Within HSE06+SOC, electrons in monoclinic SrBiO3 is found to have a Seebeck coefficient α for a doping density of 1e+18/cm³ at 300 K of -366 μV K⁻¹, a Seebeck coefficient α for a doping density of 1e+19/cm³ at 300 K of -181 μV K⁻¹, a Seebeck coefficient α for a doping density of 1e+20/cm³ at 300 K of -71 μV K⁻¹ and a Seebeck coefficient α for a doping density of 1e+21/cm³ at 300 K of -33 μV K⁻¹. Within r2SCAN meta-GGA, monoclinic Ca3Ni4Zn2 in No. 12 is found to have a C46 of 8.8 GPa. hexagonal Sc3Ir3Ge2B in No. 189 was studied in r2SCAN meta-GGA, where its real relative permittivity (n² − k²) at 633 nm equals 9.4 and its imaginary relative permittivity (2nk) at 633 nm equals 15. wolframite-type MnWO4 (DFT+U geometry obtained with the r2SCAN functional) was studied in G0W0@HSE06 with spin-orbit coupling, where its calculated VBM–CBM gap equals 3.95 eV. hexagonal CeHBrCl in No. 187 was studied in r²SCAN+rVV10, where its E_hull equals 1 meV per atom, its E_coh equals 4.28 eV atom⁻¹ and its volumetric mass density equals 4.58 g/cm^3. Within r²SCAN+rVV10 and r²SCAN, monoclinic CaSb2O4 in No. 12 is found to have a position of the strongest infrared absorption band of 238 cm-1, an integrated IR intensity (strongest peak) of 2266 km/mol, a total infrared absorption intensity of 5705 km/mol and a highest LO frequency of the IR-active modes of 762 cm-1. Within r2SCAN meta-GGA, a-ZrO2 with a Sb3Mn metal gate (remark: a learned potential made the glass) is found to have a vacuum work function of the electrode cleaved from the insulator of 4.474 eV and an unrelaxed work of separation of 0.316 J/m2. Within r²SCAN with HSE06 band edges, the V_Bi defect in tetragonal LaBiCu2O2Se2 in No. 99 (at the chemical potential limit most favorable to the defect) is found to have a midgap formation energy of 1.29 eV.